Computed values

Compound & Symmetry & Method & Remark & Result \\
\hline
Hf₃ZrNi₆ & Cm, No. 8 & DFT-HSE06 & - & unit cell volume 300.4 Å³; number of formula units Z 2 \\
MnAu₂ & I4/mmm, No. 139 & MACE-MPA-0 (machine-learned potential) & - & conventional cell volume (Z = 2) 103.5 Å³ \\
barium zincate (BaZnO₂) & Pna2₁, No. 33 & DFT-PBEsol & - & cell volume (16 atoms) 268.0 Å³ \\
Ce₃Tl & Pm3̄m, No. 221 & DFT-PBEsol & - & cell volume (4 atoms) 104.5 Å³ \\
C₃₄H₂₈N₄ & C2/m, No. 12 & r²SCAN+D3(BJ)-ATM & - & unit cell volume (132 atoms) 1295 Å³; volume per atom 9.813 Å³ \\
Sr₃Nb₂O₈ & R3̄m, No. 166 & DFT-PBEsol & - & conventional cell volume (hexagonal axes, 39 atoms) 602.6 Å³ \\
Mg14AlSn & P-6m2 & DFT-r2SCAN & - & volume of the conventional unit cell 353.3 Å³; number of atoms in the cell 16 \\
SrCu₂B₂O₆ & I4/mcm, No. 140 & DFT-PBE & not the ground state & volume of the conventional unit cell 569.8 Å³; number of formula units Z 4 \\
CGa₄Cl₆O & R3m, No. 160 & SevenNet-l3i5+D3(BJ) (machine-learned potential) & - & unit-cell volume (hexagonal axes, 36 atoms) 939.7 Å³ \\
sphalerite-type cadmium selenide & - & r²SCAN+D4 & - & unit-cell volume (8 atoms) 228.1 Å³ \\
PbSrHfSnO6 & P4/mmm & SevenNet-0 (machine-learned potential) & - & cell volume V 282.2 Å³; number of atoms in the cell 20; volume per atom 14.11 Å³ \\
NbTaAl & P6₃/mmc, No. 194 & PET-OMAD-S (machine-learned potential) & - & unit-cell volume 100.9 Å³; number of formula units Z 2 \\